Simulation summary

compound, space group, method, result
K₂SnCl₂F₄, No. 139, r2SCAN, unit cell volume 418.5 Å³; number of atoms in the cell 18
Ge₄SeTe₃, No. 6, r2SCAN, unit cell volume 216.4 Å³; number of formula units Z 1; volume per atom 27.06 Å³
Ta₂Ru₅Co, No. 123, PET-OMat-S (machine-learned potential), unit cell volume 115.0 Å³; number of formula units Z 1
Ba₂Ag₂Zn₄GaPb, No. 5, PBEsol, unit cell volume (20 atoms) 462.2 Å³; volume per atom 23.11 Å³
Sr₄Ru₂CoNiSi₄, No. 39, PBEsol, unit cell volume 1098 Å³; number of formula units Z 4
chalcopyrite-type LiPN₂, -, PBEsol, unit cell volume (16 atoms) 148.7 Å³
Cd2Zn2S3Se, P3m1, Stillinger-Weber (force field), unit cell volume 181.8 Å³; number of formula units Z 1
Sn₅SeTe₄, No. 12, PET-OMAD-S (machine-learned potential), unit cell volume (20 atoms) 599.9 Å³; volume per atom 29.99 Å³
InGa₂AlSe₆, No. 146, PBEsol, "unit cell volume (hexagonal axes, 30 atoms) 661.6 Å³"
HfCoCu₄, No. 216, MACE-MPA-0 (machine-learned potential), unit cell volume (24 atoms) 315.2 Å³; volume per atom 13.13 Å³
ScZrRuZn, No. 216, PBEsol, unit cell volume 274.4 Å³; number of formula units Z 4
Cd3HgS3Te, Cm, r2SCAN, unit cell volume 443.8 Å³; number of atoms in the cell 16; volume per atom 27.74 Å³
La4BiSbSe2, P2/m, r2SCAN, unit cell volume (Z = 1) 257.7 Å³
ThScGe4, Amm2, r2SCAN, unit cell volume 252.4 Å³; number of atoms in the cell 12
MgRh5, R32, SCAN+rVV10, "unit cell volume (hexagonal axes, Z = 3) 247.0 Å³"
CrVO₅, No. 31, r²SCAN+rVV10, unit cell volume 174.4 Å³; number of formula units Z 2; volume per atom 12.46 Å³
HfSiO₄ (hafnium silicate), No. 109, SevenNet-l3i5 (machine-learned potential), unit cell volume 249.4 Å³; number of formula units Z 4; volume per atom 10.39 Å³
KAuI₃, No. 14, PBE, unit cell volume 845.8 Å³; number of atoms in the cell 20; volume per atom 42.29 Å³
Ga₂Al₂BP₅, No. 160, HSE06, unit cell volume (hexagonal axes) 561.0 Å³; number of atoms in the cell 30
Sc₃MnS₄, No. 221, r2SCAN, unit cell volume 141.1 Å³; number of atoms in the cell 8; volume per atom 17.64 Å³
CsTlGeSeS₂, No. 12, r²SCAN+rVV10, unit cell volume (24 atoms) 742.6 Å³
Co2MnF6, Cm, r²SCAN+U, unit cell volume (Z = 2) 223.2 Å³
Cu₄Zn₃, No. 139, r2SCAN, unit cell volume 174.0 Å³; number of formula units Z 2
PdTe₅, No. 164, r2SCAN, unit cell volume (6 atoms) 172.0 Å³